Calculated properties

SevenNet-l3i5 (machine-learned potential) run on YAg4In intermetallic (F-43m) finished: heat of formation = -0.22 eV/atom
r2SCAN run on CrIrPt intermetallic (I4mm) finished: heat of formation = -0.28 eV/atom
r2SCAN run on CaTiPt intermetallic (P4/nmm) finished: heat of formation = -0.79 eV/atom
WC run on AgAl intermetallic (Cmmm) (remark: doubtful: it includes the strain energy of another functional's geometry) finished: heat of formation = 0.05 eV/atom
r2SCAN run on GdIrIn intermetallic (P-62m) finished: heat of formation = -0.77 eV/atom
LDA run on Ti2NbGe2 (titanium niobium germanide) (P4/mbm) (remark: doubtful: it includes the strain energy of another functional's geometry) finished: heat of formation = -0.70 eV/atom
r²SCAN+U run on MnCrVO6 (manganese chromium vanadium oxide) (P42nm) finished: heat of formation = -2.15 eV/atom
r2SCAN run on La11V4O26 (lanthanum vanadium oxide) (P-1) finished: heat of formation = -3.46 eV/atom
r²SCAN+rVV10 run on NaTl3Np3S8 (R-3m) finished: heat of formation = -1.35 eV/atom
r²SCAN+D3 run on B3Cd4LuO10 (Cm) finished: heat of formation = -2.26 eV/atom
HSE06 run on hexagonal Laves phase Cr2Ta finished: heat of formation = 0.61 eV/atom; vs experiment: Cr2Ta (phase not stated): formation enthalpy -6.45 kcal/mol (298 K)
PBEsol run on YRu3AlSn intermetallic (P-6m2) finished: heat of formation = -0.22 eV/atom